First-principles data

[r2SCAN with HSE06 band edges] CaZn2As2 [P-3m1, trigonal], As-on-Zn antisite (remark: further charges may be stable): (+1/0) level relative to the valence band maximum = 1.27 eV, (+1/0) level's depth below the conduction band minimum = 0.01 eV
[HSE06] Mo2SeS3 [P3m1, trigonal], Se-on-Mo antisite, Wyckoff site 1b, x = 1/3, y = 2/3, z = 0.49: (+1/0) level relative to the valence band maximum = 0.06 eV, (+1/0) level's depth below the conduction band minimum = 1.11 eV, (0/−1) level relative to the valence band maximum = 0.83 eV, (0/−1) level's depth below the conduction band minimum = 0.34 eV
[HSE06] a-O0.5714Al0.2857Mg0.1429, W replacing Al, mean of the individual site values (remark: this method failed its lab check; a learned potential made the glass): (+3/+2) level relative to the valence band maximum = 1.88 eV, (+3/+2) level's depth below the conduction band minimum = 3.30 eV, (+2/+1) level relative to the valence band maximum = 2.90 eV, (+2/+1) level's depth below the conduction band minimum = 2.28 eV, (+1/0) level relative to the valence band maximum = 3.85 eV, (+1/0) level's depth below the conduction band minimum = 1.32 eV
[DD-RSH-CAM] ScVTe2O8 [P2_1/c, monoclinic], vacant O site, crystallographic site 4e, x/a = 0.24, y/b = 0.57, z/c = 0.86: (+2/+1) level relative to the valence band maximum = 2.05 eV, (+2/+1) level's depth below the conduction band minimum = 3.06 eV
[r²SCAN] 2H-tungsten diselenide [P6_3/mmc, hexagonal], Mo replacing W neighboring H at an interstitial site: (+1/0) level relative to the valence band maximum = 0.81 eV
[r2SCAN+rVV10 with HSE06 band edges] MgCd4S5 [R3m, rhombohedral], Tm replacing Cd, 3a position with (x, y, z) = (0, 0, 0.8) (remark: 4f levels left out): (+1/0) level relative to the valence band maximum = 2.35 eV, (+1/0) level's depth below the conduction band minimum = 0.04 eV
[r2SCAN with HSE06 band edges] HgZn2S3 [Fdd2, orthorhombic], vanadium replacing Zn, 8a position with (x, y, z) = (0, 0, 1.0): (+3/+2) level relative to the valence band maximum = 0.18 eV, (+3/+2) level's depth below the conduction band minimum = 1.92 eV, (+2/+1) level relative to the valence band maximum = 0.33 eV, (+2/+1) level's depth below the conduction band minimum = 1.77 eV, (+1/0) level relative to the valence band maximum = 1.85 eV, (+1/0) level's depth below the conduction band minimum = 0.25 eV
[HSE06] orthorhombic perovskite praseodymium indate, Cl replacing O, 4c site (0.45, 0.25, 0.62) (remark: 4f levels left out): (+1/0) level relative to the valence band maximum = 4.19 eV, (+1/0) level's depth below the conduction band minimum = 0.01 eV
[r2SCAN with HSE06 band edges] antiperovskite Ca3SnO [Pm-3m], interstitial Sn (remark: further charges may be stable): (−1/−2) level relative to the valence band maximum = 0.26 eV, (−1/−2) level's depth below the conduction band minimum = 0.11 eV
[DD-RSH-CAM] tetragonal bismuth oxychloride [P4/nmm, tetragonal], N replacing O: (+3/+2) level relative to the valence band maximum = 1.39 eV, (+3/+2) level's depth below the conduction band minimum = 2.67 eV
[HSE06] Y4N2S3 [Pnnm, orthorhombic], H at an interstitial site: (+1/−1) level relative to the valence band maximum = 1.93 eV, (+1/−1) level's depth below the conduction band minimum = 0.19 eV
[HSE06] CdZnTe2 [P3m1], Te on Cd's site: (+2/+1) level relative to the valence band maximum = 0.16 eV, (+2/+1) level's depth below the conduction band minimum = 1.53 eV, (+1/0) level relative to the valence band maximum = 0.42 eV, (+1/0) level's depth below the conduction band minimum = 1.26 eV, (0/−2) level relative to the valence band maximum = 1.23 eV, (0/−2) level's depth below the conduction band minimum = 0.46 eV